Simulation summary

SnGeSb4Te8 in Cm, monoclinic was studied in SevenNet-0 (machine-learned potential), where its cell volume V equals 995.7 Å³ and its number of atoms in the cell equals 28.
MgHf2N3 in Immm, orthorhombic was studied in DFT-r2SCAN, where its cell volume V equals 134.4 Å³, its number of formula units Z equals 2 and its volume per atom equals 11.20 Å³.